CeB4O8H2Cl (Cc) was studied in r²SCAN+U, where its conduction-band density-of-states effective mass equals 32 m_0, its effective density of states in the conduction band at 300 K equals 4.4e+21 cm⁻³, its energy separation to the next conduction band of the same spin equals 0.00 eV, its spin splitting between the conduction band edges equals 0.88 eV, its m*_DOS,h equals 26 m_0 and its hole effective density of states (Nv) at 300 K equals 3.2e+21 cm⁻³. Al2MgB28 (Cm) was studied in r2SCAN, where its conduction-band density-of-states effective mass equals 1.8 m_0, its effective density of states in the conduction band at 300 K equals 5.9e+19 cm⁻³, its CB1–CB2 separation equals 1.13 eV, its mh equals 0.83 m_0, its m*_DOS,h equals 1.5 m_0 and its hole effective density of states (Nv) at 300 K equals 4.5e+19 cm⁻³. MgCaGeCl6 (P4_2nm) was studied in r²SCAN+rVV10, where its conduction-band density-of-states effective mass equals 7.4 m_0, its effective density of states in the conduction band at 300 K equals 5.1e+20 cm⁻³, its CB1–CB2 separation equals 0.00 eV, its mh equals 1.8 m_0, its m*_DOS,h equals 7.9 m_0 and its hole effective density of states (Nv) at 300 K equals 5.6e+20 cm⁻³. Within r²SCAN+U, MoTl3F6 (R-3m) is found to have a conduction-band density-of-states effective mass of 0.32 m_0, an effective density of states in the conduction band at 300 K of 4.6e+18 cm⁻³, an energy separation to the next conduction band of the same spin of 0.83 eV, a spin splitting between the conduction band edges of 0.03 eV, a mh of 14 m_0 and a m*_DOS,h of 10 m_0. Within r²SCAN+U, CoFe2(AsO4)2(OH)2·4H2O (P21/c) is found to have a conduction-band density-of-states effective mass of 26 m_0, an effective density of states in the conduction band at 300 K of 3.4e+21 cm⁻³, an energy separation to the next conduction band of the same spin of 0.00 eV, a spin splitting between the conduction band edges of 0.01 eV, a m*_DOS,h of 19 m_0 and a hole effective density of states (Nv) at 300 K of 2e+21 cm⁻³. Within r2SCAN, Ti2CaSrGe2O10 (P2_1) is found to have a conduction-band density-of-states effective mass of 1.5 m_0, an effective density of states in the conduction band at 300 K of 4.8e+19 cm⁻³, a CB1–CB2 separation of 0.12 eV, a mh of 3.2 m_0, a m*_DOS,h of 6.2 m_0 and a hole effective density of states (Nv) at 300 K of 3.9e+20 cm⁻³. ThAg2K2Te4 (C2/m) was studied in r²SCAN+rVV10, where its conduction-band density-of-states effective mass equals 0.72 m_0, its effective density of states in the conduction band at 300 K equals 1.5e+19 cm⁻³, its CB1–CB2 separation equals 0.98 eV, its mh equals 0.62 m_0, its m*_DOS,h equals 1.1 m_0 and its hole effective density of states (Nv) at 300 K equals 3e+19 cm⁻³. Ag3HS2 (R-3m) was studied in r2SCAN, where its conduction-band density-of-states effective mass equals 0.40 m_0, its effective density of states in the conduction band at 300 K equals 6.3e+18 cm⁻³, its CB1–CB2 separation equals 0.76 eV, its mh equals 0.73 m_0, its m*_DOS,h equals 4.1 m_0 and its hole effective density of states (Nv) at 300 K equals 2.1e+20 cm⁻³. Within r²SCAN+rVV10, C24H18N4 (P-1) is found to have a conduction-band density-of-states effective mass of 4.0 m_0, an effective density of states in the conduction band at 300 K of 2e+20 cm⁻³, a CB1–CB2 separation of 0.75 eV, a mh of 14 m_0, a m*_DOS,h of 11 m_0 and a hole effective density of states (Nv) at 300 K of 8.6e+20 cm⁻³. Within r²SCAN+rVV10, C6H15ClN4O2 (P1) is found to have a conduction-band density-of-states effective mass of 9.9 m_0, an effective density of states in the conduction band at 300 K of 7.8e+20 cm⁻³, a CB1–CB2 separation of 0.11 eV, a mh of 11 m_0, a m*_DOS,h of 11 m_0 and a hole effective density of states (Nv) at 300 K of 9.1e+20 cm⁻³. La2ZnTiO6 (P21/c) was studied in r2SCAN, where its conduction-band density-of-states effective mass equals 4.9 m_0, its effective density of states in the conduction band at 300 K equals 2.7e+20 cm⁻³, its CB1–CB2 separation equals 0.00 eV, its mh equals 1.4 m_0, its m*_DOS,h equals 1.6 m_0 and its hole effective density of states (Nv) at 300 K equals 4.9e+19 cm⁻³. Within r²SCAN+U+rVV10, TlMn2In2Cl7 (C2/m) is found to have a conduction-band density-of-states effective mass of 1.1 m_0, an effective density of states in the conduction band at 300 K of 3e+19 cm⁻³, an energy separation to the next conduction band of the same spin of 0.01 eV, a mh of 2.1 m_0, a m*_DOS,h of 2.6 m_0 and a hole effective density of states (Nv) at 300 K of 1.1e+20 cm⁻³. Within r²SCAN+rVV10, RuLiCs2Cl6 (P-3m1) is found to have a conduction-band density-of-states effective mass of 11 m_0, an effective density of states in the conduction band at 300 K of 9.7e+20 cm⁻³, an energy separation to the next conduction band of the same spin of 1.20 eV, a mh of 9.6 m_0, a m*_DOS,h of 6.8 m_0 and a hole effective density of states (Nv) at 300 K of 4.5e+20 cm⁻³. Within r²SCAN+U, Mn3NaRb2F12 (P-1) is found to have a conduction-band density-of-states effective mass of 6.9 m_0, an effective density of states in the conduction band at 300 K of 4.6e+20 cm⁻³, an energy separation to the next conduction band of the same spin of 0.03 eV, a spin splitting between the conduction band edges of 1.89 eV, a mh of 4.9 m_0 and a m*_DOS,h of 5.2 m_0. CICl2F3 (Cmce) was studied in r²SCAN+rVV10, where its conduction-band density-of-states effective mass equals 6.6 m_0, its effective density of states in the conduction band at 300 K equals 4.2e+20 cm⁻³, its CB1–CB2 separation equals 0.00 eV, its mh equals 1.3 m_0, its m*_DOS,h equals 2.2 m_0 and its hole effective density of states (Nv) at 300 K equals 8.4e+19 cm⁻³. Ba2IF3 (P-3m1) was studied in r2SCAN, where its conduction-band density-of-states effective mass equals 0.79 m_0, its effective density of states in the conduction band at 300 K equals 1.8e+19 cm⁻³, its CB1–CB2 separation equals 0.41 eV, its mh equals 2.0 m_0, its m*_DOS,h equals 5.4 m_0 and its hole effective density of states (Nv) at 300 K equals 3.1e+20 cm⁻³.